## CaP2Rh2 [I4/mmm]
r²SCAN results
number of electrons in occupied 4d states per Rh atom: 8.4
EF-referenced center of mass of the occupied Rh 4d partial DOS: -3.46 eV
number of electrons in occupied 3p states per P atom: 3.7
EF-referenced center of mass of the occupied P 3p partial DOS: -5.25 eV

## NaReO2F2 [Cmcm]
r²SCAN results
number of electrons in occupied 5d states per Re atom: 4.4
EF-referenced center of mass of the occupied Re 5d partial DOS: -5.52 eV
number of electrons in occupied 2p states per O atom: 4.8
EF-referenced center of mass of the occupied O 2p partial DOS: -6.16 eV
number of electrons in occupied 2p states per F atom: 5.7
EF-referenced center of mass of the occupied F 2p partial DOS: -6.26 eV

## Ag2CuSnS4 [I-4]
r²SCAN results
number of electrons in occupied 5p states per Sn atom: 2.0
number of electrons in occupied 3p states per S atom: 4.8
EF-referenced center of mass of the occupied S 3p partial DOS: -3.23 eV

## ordered ZrGe0.5Si0.5 [P21/m]
r²SCAN results
number of electrons in occupied 4d states per Zr atom: 3.2
EF-referenced center of mass of the occupied Zr 4d partial DOS: -2.44 eV
number of electrons in occupied 4s states per Ge atom: 1.3
EF-referenced center of mass of the occupied Ge 4s partial DOS: -9.80 eV
number of electrons in occupied 4p states per Ge atom: 2.9
EF-referenced center of mass of the occupied Ge 4p partial DOS: -3.91 eV

## CaGe2Ru2Sr [P4mm]
r²SCAN results
number of electrons in occupied 4d states per Ru atom: 7.7
EF-referenced center of mass of the occupied Ru 4d partial DOS: -2.06 eV
number of electrons in occupied 4s states per Ge atom: 1.5
EF-referenced center of mass of the occupied Ge 4s partial DOS: -8.92 eV
number of electrons in occupied 4p states per Ge atom: 3.2
EF-referenced center of mass of the occupied Ge 4p partial DOS: -2.98 eV

## AuGeRbSe3 [C2/m]
r²SCAN+rVV10 results
number of electrons in occupied 4p states per Rb atom: 6.0
Rb 4p-band center vs. VBM (occupied states): -10.86 eV
number of electrons in occupied 5d states per Au atom: 9.6
Au 5d-band center vs. VBM (occupied states): -3.09 eV
number of electrons in occupied 4s states per Ge atom: 1.3
Ge 4s-band center vs. VBM (occupied states): -9.52 eV

## Ag3Ga4 [C2/m]
r²SCAN results
number of electrons in occupied 4d states per Ag atom: 9.7
EF-referenced center of mass of the occupied Ag 4d partial DOS: -5.50 eV
number of electrons in occupied 4s states per Ga atom: 1.3
EF-referenced center of mass of the occupied Ga 4s partial DOS: -5.97 eV
number of electrons in occupied 4p states per Ga atom: 2.1
EF-referenced center of mass of the occupied Ga 4p partial DOS: -3.70 eV

## ordered Ca3In0.5Ga0.5 [I4/mmm]
r²SCAN results
number of electrons in occupied 5s states per In atom: 1.7
EF-referenced center of mass of the occupied In 5s partial DOS: -5.24 eV
number of electrons in occupied 5p states per In atom: 3.1
EF-referenced center of mass of the occupied In 5p partial DOS: -1.41 eV
number of electrons in occupied 4s states per Ga atom: 1.7
EF-referenced center of mass of the occupied Ga 4s partial DOS: -5.67 eV